AuIrCa [Imma] | PET-OMAD-S (machine-learned potential) | unit cell volume: 225.2 Å³ | number of atoms in the cell: 12 | volume per atom: 18.77 Å³
Co3GeSb5 [P2/m] | r2SCAN | volume of the conventional unit cell (Z = 2): 349.2 Å³ | volume per atom: 19.40 Å³
AgCoO4 [Amm2] | PBEsol | conventional cell volume (Z = 2): 125.0 Å³ | volume per atom: 10.42 Å³
LuY2AlO6 [P3m1] | r2SCAN | unit cell volume (10 atoms): 122.5 Å³